Computed values

RaMg2S3 (space group Immm) by r2SCAN shifted to the HSE06 gap → optical absorption edge at 1 μm⁻¹ (direct transitions only) 3.83 eV, calculated absorption onset energy minus bandgap 0.65 eV, optical absorption edge at 10 μm⁻¹ (direct transitions only) 4.52 eV, direct contribution to the absorption coefficient at 589 nm 0.00 per μm, ideal PCE at 0.5 μm absorber thickness (direct transitions only) 0.2 %
C13H10I2N2O (space group C2/c) by r2SCAN+rVV10 shifted to the HSE06 gap → optical absorption edge at 1 μm⁻¹ (direct transitions only) 4.30 eV, calculated absorption onset energy minus bandgap 0.11 eV, optical absorption edge at 10 μm⁻¹ (direct transitions only) 4.37 eV, direct contribution to the absorption coefficient at 589 nm 0.00 per μm, ideal PCE at 0.5 μm absorber thickness (direct transitions only) 0.0 %
monoclinic TmSbO₄ (space group P2₁/c) by r2SCAN shifted to the HSE06 gap (remark: 4f levels left out) → optical absorption edge at 1 μm⁻¹ (direct transitions only) 4.49 eV, calculated absorption onset energy minus bandgap 0.16 eV, optical absorption edge at 10 μm⁻¹ (direct transitions only) 5.21 eV, direct contribution to the absorption coefficient at 589 nm 0.00 per μm, ideal PCE at 0.5 μm absorber thickness (direct transitions only) 0.0 %
NH6AsO4 (space group I-42d) by r2SCAN shifted to the HSE06 gap → optical absorption edge at 1 μm⁻¹ (direct transitions only) 6.73 eV, calculated absorption onset energy minus bandgap 0.40 eV, optical absorption edge at 10 μm⁻¹ (direct transitions only) 7.28 eV, direct contribution to the absorption coefficient at 589 nm 0.00 per μm, ideal PCE at 0.5 μm absorber thickness (direct transitions only) 0.0 %
tetragonal ZnSeO₄ (space group I4̄) by r2SCAN shifted to the HSE06 gap → optical absorption edge at 1 μm⁻¹ (direct transitions only) 5.79 eV, calculated absorption onset energy minus bandgap 0.48 eV, optical absorption edge at 10 μm⁻¹ (direct transitions only) 6.17 eV, direct contribution to the absorption coefficient at 589 nm 0.00 per μm, ideal PCE at 0.5 μm absorber thickness (direct transitions only) 0.0 %
orthorhombic Ba₂ZrH₈ (space group Pnma) by r2SCAN shifted to the HSE06 gap → optical absorption edge at 1 μm⁻¹ (direct transitions only) 4.02 eV, calculated absorption onset energy minus bandgap 0.18 eV, optical absorption edge at 10 μm⁻¹ (direct transitions only) 4.15 eV, direct contribution to the absorption coefficient at 589 nm 0.00 per μm, ideal PCE at 0.5 μm absorber thickness (direct transitions only) 0.0 %
hexagonal CeGdH₂Cl₄ (space group P6̄m2) by r2SCAN+rVV10 shifted to the HSE06 gap → optical absorption edge at 1 μm⁻¹ (direct transitions only) 4.26 eV, calculated absorption onset energy minus bandgap 0.06 eV, optical absorption edge at 10 μm⁻¹ (direct transitions only) 4.30 eV, direct contribution to the absorption coefficient at 589 nm 0.00 per μm, ideal PCE at 0.5 μm absorber thickness (direct transitions only) 0.0 %
monoclinic MgGeF₆·6H₂O (space group P2₁/c) by r2SCAN+rVV10 shifted to the HSE06 gap → optical absorption edge at 1 μm⁻¹ (direct transitions only) 7.41 eV, calculated absorption onset energy minus bandgap 0.19 eV, optical absorption edge at 10 μm⁻¹ (direct transitions only) 9.49 eV, direct contribution to the absorption coefficient at 589 nm 0.00 per μm, ideal PCE at 0.5 μm absorber thickness (direct transitions only) 0.0 %
monoclinic C₁₅H₂₀N₂O₂ (space group C2) by r2SCAN+rVV10 shifted to the HSE06 gap → optical absorption edge at 1 μm⁻¹ (direct transitions only) 4.15 eV, calculated absorption onset energy minus bandgap 0.02 eV, optical absorption edge at 10 μm⁻¹ (direct transitions only) 4.35 eV, direct contribution to the absorption coefficient at 589 nm 0.00 per μm, ideal PCE at 0.5 μm absorber thickness (direct transitions only) 0.0 %
CaMgCdCl6 (space group P-31c) by r2SCAN+rVV10 shifted to the HSE06 gap → optical absorption edge at 1 μm⁻¹ (direct transitions only) 5.88 eV, calculated absorption onset energy minus bandgap 0.07 eV, optical absorption edge at 10 μm⁻¹ (direct transitions only) 6.26 eV, direct contribution to the absorption coefficient at 589 nm 0.00 per μm, ideal PCE at 0.5 μm absorber thickness (direct transitions only) 0.0 %
trigonal Li₂Mg(SeO₃)₂ (space group P3̄) by r2SCAN+rVV10 shifted to the HSE06 gap → optical absorption edge at 1 μm⁻¹ (direct transitions only) 5.77 eV, calculated absorption onset energy minus bandgap 0.41 eV, optical absorption edge at 10 μm⁻¹ (direct transitions only) 6.13 eV, direct contribution to the absorption coefficient at 589 nm 0.00 per μm, ideal PCE at 0.5 μm absorber thickness (direct transitions only) 0.0 %
monoclinic Sr₂Mn₂SnO₈ (space group C2/m) by r2SCAN+U shifted to the HSE06 gap → optical absorption edge at 1 μm⁻¹ (direct transitions only) 3.70 eV, calculated absorption onset energy minus bandgap 0.36 eV, optical absorption edge at 10 μm⁻¹ (direct transitions only) 4.11 eV, direct contribution to the absorption coefficient at 589 nm 0.00 per μm, ideal PCE at 0.5 μm absorber thickness (direct transitions only) 0.9 %
rhombohedral Sr₃Sc₂(SeO₃)₆ (space group R3̄c) by r2SCAN shifted to the HSE06 gap → optical absorption edge at 1 μm⁻¹ (direct transitions only) 5.55 eV, calculated absorption onset energy minus bandgap 0.05 eV, optical absorption edge at 10 μm⁻¹ (direct transitions only) 5.70 eV, direct contribution to the absorption coefficient at 589 nm 0.00 per μm, ideal PCE at 0.5 μm absorber thickness (direct transitions only) 0.0 %
churchite-type YPO₄·2H₂O by r2SCAN+rVV10 shifted to the HSE06 gap → optical absorption edge at 1 μm⁻¹ (direct transitions only) 8.18 eV, calculated absorption onset energy minus bandgap 0.38 eV, optical absorption edge at 10 μm⁻¹ (direct transitions only) 8.28 eV, direct contribution to the absorption coefficient at 589 nm 0.00 per μm, ideal PCE at 0.5 μm absorber thickness (direct transitions only) 0.0 %
trigonal Ra₃Fe₃TaSi₂O₁₄ (space group P321) by r2SCAN+U shifted to the HSE06 gap → optical absorption edge at 1 μm⁻¹ (direct transitions only) 4.30 eV, calculated absorption onset energy minus bandgap 0.21 eV, optical absorption edge at 10 μm⁻¹ (direct transitions only) 4.58 eV, direct contribution to the absorption coefficient at 589 nm 0.00 per μm, ideal PCE at 0.5 μm absorber thickness (direct transitions only) 0.0 %
monoclinic Cs₄YF₇ (space group C2/m) by r2SCAN shifted to the HSE06 gap → optical absorption edge at 1 μm⁻¹ (direct transitions only) 7.20 eV, calculated absorption onset energy minus bandgap 0.28 eV, optical absorption edge at 10 μm⁻¹ (direct transitions only) 8.75 eV, direct contribution to the absorption coefficient at 589 nm 0.00 per μm, ideal PCE at 0.5 μm absorber thickness (direct transitions only) 0.0 %
monoclinic LiMnI₃ (space group C2/m) by r2SCAN+U+rVV10 shifted to the HSE06 gap → optical absorption edge at 1 μm⁻¹ (direct transitions only) 4.37 eV, calculated absorption onset energy minus bandgap 0.18 eV, optical absorption edge at 10 μm⁻¹ (direct transitions only) 4.61 eV, direct contribution to the absorption coefficient at 589 nm 0.00 per μm, ideal PCE at 0.5 μm absorber thickness (direct transitions only) 0.0 %
K3Na3FeCl8 (space group C2/m) by r2SCAN+U+rVV10 shifted to the HSE06 gap → optical absorption edge at 1 μm⁻¹ (direct transitions only) 5.40 eV, calculated absorption onset energy minus bandgap 1.49 eV, optical absorption edge at 10 μm⁻¹ (direct transitions only) 6.69 eV, direct contribution to the absorption coefficient at 589 nm 0.00 per μm, ideal PCE at 0.5 μm absorber thickness (direct transitions only) 0.0 %
triclinic C₁₅H₁₂N₆O₃Zn (space group P1̄) by r2SCAN+rVV10 shifted to the HSE06 gap → optical absorption edge at 1 μm⁻¹ (direct transitions only) 3.80 eV, calculated absorption onset energy minus bandgap 0.04 eV, optical absorption edge at 10 μm⁻¹ (direct transitions only) 4.23 eV, direct contribution to the absorption coefficient at 589 nm 0.00 per μm, ideal PCE at 0.5 μm absorber thickness (direct transitions only) 0.2 %
orthorhombic LiH₂SeI (space group Pmma) by r2SCAN+rVV10 shifted to the HSE06 gap → optical absorption edge at 1 μm⁻¹ (direct transitions only) 4.61 eV, calculated absorption onset energy minus bandgap 0.35 eV, optical absorption edge at 10 μm⁻¹ (direct transitions only) 4.79 eV, direct contribution to the absorption coefficient at 589 nm 0.00 per μm, ideal PCE at 0.5 μm absorber thickness (direct transitions only) 0.0 %
orthorhombic ScTaO₄ (space group Pnc2) by r2SCAN shifted to the HSE06 gap → optical absorption edge at 1 μm⁻¹ (direct transitions only) 5.44 eV, calculated absorption onset energy minus bandgap 0.17 eV, optical absorption edge at 10 μm⁻¹ (direct transitions only) 5.83 eV, direct contribution to the absorption coefficient at 589 nm 0.00 per μm, ideal PCE at 0.5 μm absorber thickness (direct transitions only) 0.0 %
orthorhombic PbSO₃ (space group Pnma) by r2SCAN shifted to the HSE06 gap → optical absorption edge at 1 μm⁻¹ (direct transitions only) 4.97 eV, calculated absorption onset energy minus bandgap 0.00 eV, optical absorption edge at 10 μm⁻¹ (direct transitions only) 5.12 eV, direct contribution to the absorption coefficient at 589 nm 0.00 per μm, ideal PCE at 0.5 μm absorber thickness (direct transitions only) 0.0 %
Al2(HPO3)3·4H2O (space group P21) by r2SCAN shifted to the HSE06 gap → optical absorption edge at 1 μm⁻¹ (direct transitions only) 8.25 eV, calculated absorption onset energy minus bandgap 0.44 eV, optical absorption edge at 10 μm⁻¹ (direct transitions only) 8.78 eV, direct contribution to the absorption coefficient at 589 nm 0.00 per μm, ideal PCE at 0.5 μm absorber thickness (direct transitions only) 0.0 %
wollastonite (CaSiO₃) (space group P1̄) by r2SCAN shifted to the HSE06 gap → optical absorption edge at 1 μm⁻¹ (direct transitions only) 7.23 eV, calculated absorption onset energy minus bandgap 0.56 eV, optical absorption edge at 10 μm⁻¹ (direct transitions only) 8.18 eV, direct contribution to the absorption coefficient at 589 nm 0.00 per μm, ideal PCE at 0.5 μm absorber thickness (direct transitions only) 0.0 %